First-principles data

1T-PtS2
functional: r2SCAN
per-axis u_rms of S at T = 0 K: 4.6 pm
per-axis u_rms of S at room temperature: 8.8 pm
per-axis u_rms of Pt at T = 0 K: 2.9 pm
per-axis u_rms of Pt at room temperature: 7.9 pm

Ga3Ru4W (space group R-3m, No. 166)
functional: r2SCAN
reflectivity for light of wavelength 450 nm: 54 %
reflectivity for light of wavelength 550 nm: 53 %
reflectivity for light of wavelength 633 nm: 51 %
reflectivity for light of wavelength 650 nm: 50 %

C20H30Li2N2O12 (space group P-1, No. 2)
functional: r2SCAN+rVV10
atomic volume: 8.8 Å3/atom

Sc2Te3 (space group I41md, No. 109)
functional: PBEsol
ΔE_f: -0.83 eV per atom

MoNa4O2N2 (space group P-1, No. 2)
functional: r2SCAN
modulus of elasticity in shear: 27.1 GPa
elastic modulus: 69.6 GPa
Poisson's ratio σ: 0.28
theoretical density: 3.08 g/cm³
bulk modulus B: 53.0 GPa
universal elastic anisotropy (A_U): 0.68

Al6PAs2Sb3 (space group P3m1, No. 156), (0001) biaxial strain, ε = +0.75%
functional: PET-OMat-S (machine-learned potential)
lattice thermal conductivity at room temperature, averaged over x, y and z: 18.57 W/m·K
in-plane (⊥ c) lattice thermal conductivity at room temperature: 21.95 W/m·K
κ_L along the c axis at room temperature: 11.80 W/m·K
mean κ_lat of the monoisotopic crystal at room temperature: 18.75 W/m·K

Co3Eu2O8 (space group C2/m, No. 12)
functional: HSE06
calculated E_gap: 2.22 eV

MoZrSc2N4 (space group P2/c, No. 13), (1 0 -1) surface plane
functional: r2SCAN
surface energy γ: 1.35 J/m2

Nb2ScC2 (space group C2/c, No. 15)
functional: r2SCAN
unscreened free-carrier plasma energy ħω_p: 2.98 eV
lowest bare plasma energy over all polarisations: 2.34 eV
lowest bulk plasmon energy: 20.64 eV
solar absorptance α_s (opaque): 46 %
fraction of daylight transmitted by a 10-nm-thick film: 32 %
hyperbolic bandwidth: 0.00 eV

AgTi2P3O12 (space group R-3c, No. 167)
functional: r2SCAN
average QTAIM charge of Ag: 0.78 e
average QTAIM charge of Ti: 2.48 e
average QTAIM charge of P: 3.91 e
average QTAIM charge of O: -1.46 e

SnSb2S2Te2 (space group R3m, No. 160)
functional: LDA
atomic volume: 26.8 Å3/atom

GaAlP2 (space group Pmc21)
functional: r2SCAN
theoretical density: 3.224 g/cm³
avg. NN distance r_NN: 2.363 angstrom
lattice parameter a: 3.858 angstrom
unit-cell parameter b: 6.672 angstrom
c-axis length: 6.348 angstrom
mean bond length between the P site and its 4 nearest neighbours: 2.367 angstrom

RbMgAuSe2 (space group Cmme)
functional: r2SCAN+rVV10 shifted to the HSE06 gap
refractive index extrapolated to infinite wavelength: 2.27
high-frequency dielectric constant ε_∞: 5.16
refractive index at 589 nm: 2.40
Δn (long-wavelength limit): 0.068
589 nm birefringence: 0.062
V-number: 12

SrCrU2N5 (space group Immm)
functional: r2SCAN
largest on-site spin moment (sphere-integrated): 1.87 Bohr magnetons

Pb2SnNbO6 (space group R3m)
functional: SevenNet-l3i5 (machine-learned potential)
C11: 97.32 GPa
C12: 63.67 GPa
C13: 15.77 GPa
C33: 56.03 GPa
C44: 0.16 GPa

Nb3VP6O24 (space group P1, No. 1)
functional: r2SCAN+U
logarithmic volume derivative of the magnetic moment: -0.01
bulk modulus B: 69.1 GPa

M2-phase VO2
functional: r2SCAN+U
Curie temperature: 74 K
T_MFA: 111 K
Weiss temperature θ_W: 111 K
bandwidth of the spin-wave dispersion: 108 meV
D_sw: 65 meV Å²
exchange stiffness constant: 0.87 pJ/m
lab value: VO2 (P42/mnm): Curie-Weiss temperature -629 K (fit above the metal-insulator transition)

Bi2CaTe4 (space group R-3m, No. 166)
functional: HSE06 with spin–orbit coupling
thermopower S (undoped, a direction, 300 K): -150 μV/K
thermopower S (undoped, a direction, 600 K): -101 μV/K
thermopower S (undoped, a direction, 900 K): -76 μV/K
undoped c-axis Seebeck coefficient at room temperature: -218 μV/K
undoped c-axis Seebeck coefficient at 600 K: -82 μV/K

OsCs2O2Br4 (space group C2/m, No. 12)
functional: r2SCAN+D3(BJ)-ATM
ΔE_f: -1.43 eV per atom

La6RuRhPt2 (space group R3)
functional: r2SCAN
interband ε_2 at 3 eV: 13
interband ε_2 at 5 eV: 7.5

half-Heusler BiPdY
functional: r2SCAN
average QTAIM charge of Y: 1.72 e
average QTAIM charge of Pd: -1.11 e
average QTAIM charge of Bi: -0.62 e

NbMo4 (space group Fmmm)
functional: PBEsol
remark: doubtful: it relaxed to a cell whose proportions differ from the given one's by over 8%
atomic volume: 15.7 Å3/atom

Zn3LaSi2 (space group C2/m, No. 12)
functional: r2SCAN
unscreened free-carrier plasma energy ħω_p: 3.47 eV
lowest bare plasma energy over all polarisations: 3.13 eV
lowest bulk plasmon energy: 14.08 eV
plasmonic quality factor −ε_1/ε_2 at 633 nm: 0.03
solar absorptance α_s (opaque): 41 %
fraction of daylight transmitted by a 10-nm-thick film: 20 %

NaKC2N2 (space group C2/c, No. 15)
functional: LDA
remark: doubtful: it relaxed to a cell whose proportions differ from the given one's by over 8%
effective mass of electrons: 0.93 mₑ

C10H9ClN2O6 (space group P-1, No. 2)
functional: r2SCAN+rVV10
atomic volume: 10.3 Å3/atom

MgHg3S2Se2 (space group Cmm2, No. 35)
functional: PBEsol
50th-percentile optical transition energy: 2.990 eV

melt-quenched amorphous Mn41Co40B19
functional: r2SCAN
remark: a learned potential made the glass
density (d): 7.197 g/cm³
mean coordination number: 12.053
mean bond length: 2.502 angstrom
formation energy per atom: -0.018 eV per atom

Sc4NbRu5 (space group P4/mmm)
functional: r2SCAN
resistivity ρ at 300 K: 7.0 μΩ cm

Sr3P4 (110) [Fdd2] grown on BaO (100) [Fm-3m]
functional: r2SCAN+rVV10
work of separation: 0.528 J/m2
minimum distance across the interface d_min: 2.43 angstrom
interfacial dipole energy: 1.43 eV

Ga3AlP4 (space group I-42m), Cr on Ga's site, site 2a at 0 0 0
functional: r2SCAN with HSE06 band edges
zero-phonon energy for hole capture at a centre of charge -1: 1.35 eV
structural relaxation energy after a defect of charge -1 captures a hole: 0.16 eV
avg. phonon energy (h⁺ capture at q = -1): 31 meV
lower bound on the HR factor for hole capture at charge -1: 5.0
classical activation barrier to radiationless hole capture at a centre of charge -1: 2.31 eV
emission maximum assuming radiative hole capture by a center of charge -1: 1.20 eV

CaCd2P2 (0001) [P-3m1] with a Ba2Bi2O5 (10-1) [P21/c] overlayer
functional: r2SCAN+rVV10 with HSE06 band edges
valence band discontinuity ΔE_v (positive if higher in Ba2Bi2O5): -1.84 eV
conduction band discontinuity ΔE_c (positive if higher in Ba2Bi2O5): -0.73 eV

Ge2Se3 (space group R-3m)
functional: r2SCAN+rVV10
modulus of elasticity in shear: 13 GPa
elastic modulus: 34 GPa
lab value: Ge2Se3 (amorphous): shear modulus 8.86 GPa (glass, listed for glass transition range)